DFT results

## cubic ThN(100)/cubic Cu(111) interface, fit 2
r2SCAN+rVV10 results
work of separation: 2.42 J/m²
shortest distance across: 2.86 Å
contact potential: -2.49 eV

## HfNi$_{2}$Si$_{2}$ (No. 139)
PET-OMat-S (machine-learned potential) results
lowest optical phonon at the zone centre (negative if imaginary): 132.1 cm⁻¹

## Hf$_{2}$NbRh (No. 123)
r²SCAN results
states at the Fermi level per eV per atom of its element (Hf 5d): 0.76
states at the Fermi level per eV per atom of its element (Nb 4d): 1.02
states at the Fermi level per eV per atom of its element (Rh 4d): 0.46

## Cu2CdGeSe2S2 (P1)
GGA-PBEsol results
formation energy: -0.37 eV/atom